crystal & symmetry & theory & remark & result \\
\hline
cubic Zn$_3$Sb$_4$O$_6$F$_6$ & I-43m, no. 217 & r2SCAN & has imaginary modes & most imaginary phonon frequency -41 cm-1; highest phonon frequency 771 cm-1; highest longitudinal phonon frequency at gamma 771 cm-1 \\
tetragonal KTl$_2$InF$_6$ & I4/m, no. 87 & r2SCAN & has imaginary modes & most imaginary phonon frequency -42 cm-1; highest phonon frequency 492 cm-1 \\
Ag2HgSiTe2Se2 & Fmm2 & r2SCAN+rVV10 & has imaginary modes & most imaginary phonon frequency -16 cm-1 \\
orthorhombic Ba$_2$PdS$_3$ & Immm, no. 71 & r2SCAN+rVV10 & has imaginary modes & most imaginary phonon frequency -87 cm-1; highest phonon frequency 364 cm-1 \\
trigonal La$_3$ScAl$_2$O$_9$ & P-3m1, no. 164 & r2SCAN & has imaginary modes & most imaginary phonon frequency -187 cm-1; highest phonon frequency 822 cm-1 \\
antiperovskite SrPt$_3$P & - & r2SCAN & has imaginary modes & most imaginary phonon frequency -17 cm-1; highest phonon frequency 436 cm-1 \\
BaSrFeO4 & Cmcm & r2SCAN+U & has imaginary modes & most imaginary phonon frequency -416 cm-1 \\